Calculated properties

When Sb2O2(SO4) (C2) is calculated with GGA-PBE, the unit-cell volume is 321.1 Å³ and the number of formula units Z is 2. We ran PET-OMat-S (machine-learned potential) on Ti3FeIr2 (P4/mmm) and found that its volume of the conventional unit cell is 86.36 Å³ and its number of atoms in the cell is 6. We ran GGA-PBE on W9P (P4/nmm) and found that its unit cell volume is 315.0 Å³, its number of atoms in the cell is 20 and its volume per atom is 15.75 Å³. We ran r²SCAN on MgNb2Si (Pmc2_1) and found that its volume of the unit cell is 857.8 Å³ and its number of atoms in the cell is 48. We ran GGA-PBE on L10 AuCu (P4/mmm) and found that its cell volume V is 30.01 Å³ and its number of formula units Z is 1. When LaRuRhP2 (I-4m2) is calculated with r2SCAN-L, the conventional cell volume is 180.1 Å³, the number of formula units Z is 2 and the volume per atom is 18.01 Å³. When Bi2In2Ga2Se9 (C2/m) is calculated with PET-OMat-S+D3(BJ) (machine-learned potential), the volume of the unit cell is 747.0 Å³ and the number of atoms in the cell is 30. When Ga2Te2S (Cc) is calculated with PET-OMat-S (machine-learned potential), the volume of the unit cell (Z = 4) is 627.5 Å³. When TbAl4 (Imma) is calculated with r²SCAN, the volume of the conventional unit cell is 376.8 Å³ and the number of atoms in the cell is 20. When Co2CuGa2Ge (Cmmm) is calculated with r²SCAN, the volume of the unit cell is 169.9 Å³, the number of formula units Z is 2 and the volume per atom is 14.16 Å³. We ran r²SCAN on Ca2SnN2 (P4_2/mbc) and found that its unit cell volume is 684.0 Å³ and its number of atoms in the cell is 40. When KSrHfBiO6 (P42/mmc) is calculated with GGA-PBEsol, the conventional cell volume (Z = 2) is 281.6 Å³ and the volume per atom is 14.08 Å³. We ran r²SCAN on Al2BiSb2 (P3m1) and found that its cell volume V is 1548 Å³ and its number of atoms in the cell is 50. We ran DFT-LDA on CoMoS2Se2 (Cm) and found that its unit-cell volume is 207.1 Å³ and its number of formula units Z is 2. When AgMgSbO4 (I-4) is calculated with GGA-PBEsol, the cell volume V is 235.2 Å³, the number of formula units Z is 2 and the volume per atom is 16.80 Å³. When cobalt manganite (I4_1/amd) is calculated with r2SCAN+U, the unit cell volume (28 atoms) is 305.2 Å³. When GdSn3 (P4/mmm) is calculated with r²SCAN, the cell volume V (4 atoms) is 104.0 Å³. We ran PBE+D3 on thallium(I) sulfide (P6_3/mmc) and found that its cell volume V is 166.6 Å³ and its number of formula units Z is 2. We ran r²SCAN on Ca5Si3 (P63/mcm) and found that its conventional cell volume is 443.2 Å³ and its number of atoms in the cell is 16. When Cu4CdHgSn2Te8 (Amm2) is calculated with r²SCAN, the unit cell volume is 968.9 Å³ and the number of atoms in the cell is 32. When BaAg2SiSe3S (Cm) is calculated with r²SCAN, the unit cell volume (Z = 2) is 407.8 Å³. When ringwoodite (magnesium orthosilicate) is calculated with PET-MAD-S 1.6 (machine-learned potential), the unit cell volume is 523.8 Å³, the number of atoms in the cell is 56 and the volume per atom is 9.354 Å³. When ZrWO5 (I4mm) is calculated with GGA-PBEsol, the conventional cell volume (14 atoms) is 273.5 Å³. We ran GGA-PBEsol on In2Al3P4As (Imm2) and found that its unit cell volume (20 atoms) is 454.5 Å³ and its volume per atom is 22.72 Å³.